Simulation summary

In$_{5}$Zn$_{2}$Mg$_{12}$ (C2/m); r2SCAN; minimum magnesium–zinc bond distance d$_{min}$: 2.74 Å; minimum magnesium–indium bond distance d$_{min}$: 2.87 Å; NN Mg–Mg separation: 2.92 Å; minimum zinc–indium bond distance d$_{min}$: 2.93 Å
trigonal ZrSe$_{2}$(0001) on top of palmierite-type Ba$_{3}$V$_{2}$O$_{8}$(0001); r²SCAN+rVV10 with HSE06 band edges; valence-band offset (ZrSe$_{2}$ minus Ba$_{3}$V$_{2}$O$_{8}$): 0.327 eV; conduction-band offset (ZrSe$_{2}$ minus Ba$_{3}$V$_{2}$O$_{8}$): -4.17 eV
CdZn3BiSb7 (P21), temperature: 600, bands: hse06, carriers: electrons, doping: 19; strained cells' levels (r²SCAN, without spin-orbit coupling); deformation potential constant E$_{1}$ for electrons: 1.5 eV
Nb8Cu (I4/mmm); vdW-DF-C09; calculated energy gap: 0.00 eV
Mn$_{4}$BaSb$_{12}$ (Im$\bar{3}$); r²SCAN+rVV10; DOS(E$_{F}$) (with SOC): 0.49 per eV per atom
monoclinic hafnium dioxide, fluorine-nitrogen pair ($\mathrm{F_{i}}$–$\mathrm{N_{O}}$); r2SCAN (remark: N_O–F_i can rearrange into a lower defect; F_i can rearrange into a lower defect); E$_{b}$ for $\mathrm{N_{O}}$′ + $\mathrm{F_{i}}$′ ⇌ ($\mathrm{N_{O}}$–$\mathrm{F_{i}}$)′′ (energy cost of separating the pair): -0.12 eV
Cu2CdSnTe4 (I-42m); r²SCAN+rVV10 (remark: without spin-orbit coupling); calculated energy gap: 0.19 eV
tetragonal Sn(101)/bixbyite Dy$_{2}$O$_{3}$(110); r²SCAN+rVV10 (remark: this method failed a lab check: work of separation); separation work: 0.91 J m-2
CrNbWO6 (P42nm); r²SCAN+U; max. atomic moment: 2.34 μB; magnetization: 0.00 T; energy gain of the FM state over the most stable alternative spin configuration: -2.1 meV per magnetic atom
LuSiO (R$\bar{3}$m), [11$\bar{2}$0]–[1$\bar{1}$00] shear strain: +3.38%; HSE06; calculated energy gap: 1.09 eV
SrAgAsO4 (Cmcm); the study of doping limits (r²SCAN, against HSE06's band edges); E$_{C}$ − E$_{F}$ at the n-type doping limit: 1.33 eV
Sn$_{3}$Cd$_{5}$Se$_{8}$ (R$\bar{3}$m), biaxially strained by +3% in the (0001) plane; r2SCAN; perpendicular strain ε$_{⊥}$ along the (0001) normal: -3.061 %
LuKRb$_{2}$I$_{6}$ (Fm$\bar{3}$m); r²SCAN+rVV10; calculated E$_{g}$^dir (with SOC): 3.68 eV
chalcopyrite magnesium silicon diphosphide, silicon on the magnesium site (SiMg); DD-RSH-CAM (remark: further charges may be stable); (2+/+) thermodynamic transition level above the valence band edge: 1.41 eV; (2+/+) thermodynamic transition level below the conduction band edge: 0.77 eV; (+/0) thermodynamic transition level above the valence band edge: 1.73 eV; (+/0) thermodynamic transition level below the conduction band edge: 0.45 eV
Rh$_{4}$BaAs$_{2}$ (P4$_{2}$/mnm); r2SCAN; minimum rhodium–arsenic bond distance d$_{min}$: 2.52 Å; minimum barium–arsenic bond distance d$_{min}$: 3.07 Å
Ca$_{4}$GeSi (R$\bar{3}$m), holes; r²SCAN + SOC (remark: The undoped crystal's own electrons and holes change the coefficient by 10 μV/K or more up to 10¹⁹ per cm³ at 600 K and up to 10²⁰ at 900 K, and the second set's often at heavier doping and lower temperature too. Those values, of which some even have their sign reversed, hang on the gap, and on giving electrons and holes the same relaxation time. r2SCAN usually makes a gap too narrow); thermoelectric power (TEP) at 600 K with doping of 1e+18 per cubic centimetre: 264 μV/K; thermoelectric power (TEP) at 600 K with doping of 1e+19 per cubic centimetre: 670 μV/K; thermoelectric power (TEP) at 600 K with doping of 1e+20 per cubic centimetre: 482 μV/K; thermoelectric power (TEP) at 600 K with doping of 1e+21 per cubic centimetre: 285 μV/K